Simulation summary

[HSE06+D3] RbAgTe in No. 51: unit-cell volume = 205.7 Å³, number of atoms in the cell = 6